r2SCAN run on Hf3Zr4 (P63/m) finished: Hf 5d partial density of states at the Fermi level per eV per Hf atom = 0.59, Zr 4d partial density of states at the Fermi level per eV per Zr atom = 0.68